| Crystal | Symmetry | Functional | Result |
|---|---|---|---|
| Ca3Pt2Ga3 | Cmcm, No. 63 | r2SCAN | ρλ figure of merit along the worst transport axis 70.8 ×10⁻¹⁶ Ω m² |
| Ce2WC2 | P4_2/mnm, No. 136 | r2SCAN | ρλ figure of merit along the worst transport axis 114 ×10⁻¹⁶ Ω m² |
| Ta14W | P4_2/mnm, No. 136 | r2SCAN | ρλ figure of merit along the worst transport axis 35.7 ×10⁻¹⁶ Ω m² |
| Mg2Ru5AlP2 | P4/mbm, No. 127 | r2SCAN | ρλ figure of merit along the worst transport axis 23.8 ×10⁻¹⁶ Ω m² |
| Y3PdAg2In3 | P-62m, No. 189 | r2SCAN | ρλ figure of merit along the worst transport axis 35.2 ×10⁻¹⁶ Ω m² |
| Ag5GaAl6 | C2/m, No. 12 | r2SCAN | ρλ figure of merit along the worst transport axis 15.8 ×10⁻¹⁶ Ω m² |
| dhcp Pd | - | r2SCAN | ρλ figure of merit along the worst transport axis 8.22 ×10⁻¹⁶ Ω m²; current spin polarization 3 % |
| Ni4Cu9Al11 | Cmmm, No. 65 | r2SCAN | ρλ figure of merit along the worst transport axis 22.8 ×10⁻¹⁶ Ω m² |
| SrCa2Zn | Cmcm, No. 63 | r2SCAN | ρλ figure of merit along the worst transport axis 30.1 ×10⁻¹⁶ Ω m²; current spin polarization -19 % |
| Sr2LaSb2 | P-3m1, No. 164 | r²SCAN+rVV10 | ρλ figure of merit along the worst transport axis 65.6 ×10⁻¹⁶ Ω m²; current spin polarization 5 % |
| Y2Co2SiC | Immm, No. 71 | r2SCAN | ρλ figure of merit along the worst transport axis 106 ×10⁻¹⁶ Ω m² |
| Y5P4S | I4/m | r2SCAN | ρλ figure of merit along the worst transport axis 32.0 ×10⁻¹⁶ Ω m² |
| Ta4Nb3W | Pmna, No. 53 | r2SCAN | ρλ figure of merit along the worst transport axis 5.21 ×10⁻¹⁶ Ω m² |
| PdAg2 | I4/mmm, No. 139 | r2SCAN | ρλ figure of merit along the worst transport axis 11.3 ×10⁻¹⁶ Ω m² |
| ScCu5Ga7 | Imm2 | r2SCAN | ρλ figure of merit along the worst transport axis 18.1 ×10⁻¹⁶ Ω m² |
| WMnNi6 | P4/mmm, No. 123 | r2SCAN | ρλ figure of merit along the worst transport axis 84.4 ×10⁻¹⁶ Ω m² |
| NbPt12In3 | P4/mmm | r2SCAN | ρλ figure of merit along the worst transport axis 26.1 ×10⁻¹⁶ Ω m² |
| La4Y3S8 | C2/m | r²SCAN+rVV10 | ρλ figure of merit along the worst transport axis 23.6 ×10⁻¹⁶ Ω m² |
| MoRu3 | Pmmn, No. 59 | r2SCAN | ρλ figure of merit along the worst transport axis 9.47 ×10⁻¹⁶ Ω m² |
| SrPd2Bi | R-3m, No. 166 | r²SCAN+rVV10 | ρλ figure of merit along the worst transport axis 48.9 ×10⁻¹⁶ Ω m² |
| Pt3AlB | R-3c, No. 167 | r2SCAN | ρλ figure of merit along the worst transport axis 19.5 ×10⁻¹⁶ Ω m² |
| TiNbSe4 | C2/m, No. 12 | r²SCAN+rVV10 | ρλ figure of merit along the worst transport axis 131 ×10⁻¹⁶ Ω m² |
| Ta6Nb3Mo | P2_1/m, No. 11 | r2SCAN | ρλ figure of merit along the worst transport axis 8.81 ×10⁻¹⁶ Ω m² |
| Mg2AgAuAs2 | Pm, No. 6 | r2SCAN | ρλ figure of merit along the worst transport axis 230 ×10⁻¹⁶ Ω m² |
| Ba2Pt4Ga3Ge | P-4m2, No. 115 | r2SCAN | ρλ figure of merit along the worst transport axis 57.6 ×10⁻¹⁶ Ω m² |
| YSc2RhAl3Si2 | Amm2, No. 38 | r2SCAN | ρλ figure of merit along the worst transport axis 32.7 ×10⁻¹⁶ Ω m² |
| CaLa6Mg2 | C2/m, No. 12 | r2SCAN | ρλ figure of merit along the worst transport axis 40.6 ×10⁻¹⁶ Ω m²; current spin polarization 10 % |
| ZrPd6Ag | P4/mmm, No. 123 | r2SCAN | ρλ figure of merit along the worst transport axis 15.3 ×10⁻¹⁶ Ω m² |
| LaIrSi | P2_1/c, No. 14 | r2SCAN | ρλ figure of merit along the worst transport axis 42.1 ×10⁻¹⁶ Ω m² |
| Ba2Pt2Ag | Immm, No. 71 | r2SCAN | ρλ figure of merit along the worst transport axis 57.5 ×10⁻¹⁶ Ω m² |
| NiPt | P2, No. 3 | r2SCAN | ρλ figure of merit along the worst transport axis 11.9 ×10⁻¹⁶ Ω m²; current spin polarization 23 % |
| Zn7Al5 | C2/m | r2SCAN | ρλ figure of merit along the worst transport axis 12.2 ×10⁻¹⁶ Ω m² |